Computed values

Calculations on tetragonal Ca₂RuPt₃Ge₄ (space group P4̄m2) with r2SCAN meta-GGA yield a permittivity at 633 nm (ε1) of -4.4 and a permittivity at 633 nm (ε2) of 19.
With r2SCAN with HSE06 band edges, we obtain for Tb_Rb in trigonal Rb₂TbYO₄ (space group P3̄m1) a unpaired electrons outside 4f shells (charge +2) of 0.00, a unpaired electrons outside 4f shells (charge +1) of 1, a unpaired electrons outside 4f shells (charge 0) of 2 and a unpaired electrons outside 4f shells (charge -1) of 1.
Calculations on Cu2CdSiTeS3 (space group Cm) with r2SCAN meta-GGA (remark: signs depend on the cell's orientation) yield a piezoelectric stress coefficient (e31) of 0.10 C/m², a piezoelectric stress coefficient (e32) of -0.14 C/m², a piezoelectric stress coefficient (e33) of 0.12 C/m² and a piezoelectric stress coefficient (e35) of -0.06 C/m².
With r2SCAN meta-GGA, we obtain for Nb2PtAu (space group Cmmm) a states at the Fermi level of 0.54 per eV per atom.
With r2SCAN with HSE06 band edges, we obtain for C_O in rhombohedral YOF (remark: further charges may be stable) a transition level above valence band (0/-1) of 3.57 eV, a transition level below conduction band (0/-1) of 3.07 eV, a transition level above valence band (-1/-2) of 4.29 eV and a transition level below conduction band (-1/-2) of 2.35 eV.
Calculations on a random alloy of Nb₀.₇₅V₂.₂₅B₄ (space group Immm) with r2SCAN meta-GGA yield a mean nearest neighbour distances (Nb–B) of 2.35 Å and a mean nearest neighbour distances (V–B) of 2.31 Å.
Calculations on tetragonal Hf₅Cd₄Al (space group P4/mmm) with HSE12s+SOC yield a calculated band gap of 0.0 eV.
With r2SCAN shifted to the HSE06 gap+SOC, we obtain for rhombohedral CsNaPb₂Cl₆ (space group R3) a refractive index at long wavelengths of 1.93, an electronic permittivity of 3.71, a refractive index at 589 nm of 2.03, a birefringence at long wavelengths of 0.007, a birefringence at 589 nm of 0.013 and a Abbe number of 10.
Calculations on electrons in C5H5N2NaO4 (space group P-1) with HSE06+SOC (remark: The electrons are so heavy that they may hop rather than move in bands, which the calculation assumes) yield a Seebeck coefficient at 300 K (doping 1e+18 per cm³) of -722 μV/K, a Seebeck coefficient at 300 K (doping 1e+19 per cm³) of -524 μV/K, a Seebeck coefficient at 300 K (doping 1e+20 per cm³) of -325 μV/K and a Seebeck coefficient at 300 K (doping 1e+21 per cm³) of -132 μV/K.
Calculations on La2O2Se (space group I4/mmm) with HSE06 hybrid DFT yield a calculated least direct gap of 3.57 eV, a calculated band gap with spin-orbit coupling of 3.30 eV and a calculated least direct gap with spin-orbit coupling of 3.42 eV.
Calculations on orthorhombic Ca₃SnI₂ (space group Immm) with r2SCAN+rVV10 yield a calculated least direct gap of 0.43 eV and a calculated band gap with spin-orbit coupling of 0.23 eV.
With r2SCAN meta-GGA, we obtain for cubic V₃Zn₂N (space group P4₁32) a shear modulus of 136 GPa, a Young's modulus of 335 GPa, a Poisson ratio of 0.23, a density of 7.13 g/cm³, a hydrostatic bulk modulus of 210 GPa and a universal anisotropy index of 0.02.
With MACE-MPA-0 (machine-learned potential), we obtain for rhombohedral BaLa₂SnO₆ (space group R3̄) a bulk modulus of 92 GPa.
With r2SCAN meta-GGA, we obtain for orthorhombic LaRh (space group Cmcm) a field gradient Vzz (La) of 5.12 ×10²¹ V/m², a field gradient's asymmetry (La) of 0.09, a quadrupole coupling size (La) of 25.5 MHz, a highest NQR line (La) of 5.47 MHz, a field gradient Vzz (Rh) of 6.54 ×10²¹ V/m² and a field gradient's asymmetry (Rh) of 0.63.
Calculations on monoclinic Ga₄Ge₃SiO₈N₄ (space group P2) with HSE06 hybrid DFT yield a calculated band gap of 4.0 eV.
Calculations on cubic ordered BeTe₀.₇₅Se₀.₂₅ (space group P4̄3m) (temperature: 300) with r2SCAN meta-GGA yield a lattice thermal conductivity along c at 300 K by the Boltzmann equation in r2SCAN of 40.32 W/(m K).